Simulation summary

When monoclinic Er1 Rb3 Sc2 Se6 (space group C2/m) is calculated with r2SCAN+rVV10, the cell volume V is 669.4 Å³ and the number of atoms in the cell is 24.
When cinnabar-type cadmium(II) telluride is calculated with PBE+D4, the cell volume V (Z = 3) is 182.3 Å³ and the volume per atom is 30.38 Å³.